1. Ag3NaF6 (space group Amm2, no. 38): DFT-r2SCAN calculated minimum direct energy gap 0.40 eV
2. CsCu2I3 (space group Cmcm): PBE+D3 calculated minimum direct energy gap 1.90 eV
3. VSrKSe4 (space group P21/m, no. 11): DFT-HSE06 calculated minimum direct energy gap 1.85 eV, calculated band gap with SOC 1.80 eV
4. Fe2Fr2Cl7 (space group Cm, no. 8): DFT-HSE06 calculated minimum direct energy gap 2.18 eV, calculated band gap with SOC 2.13 eV